DFT results

## Zr₄BN₃ in Pm3̄m
r²SCAN, for its lowest face results
surface energy: 1.56 J/m²
work function: 2.88 eV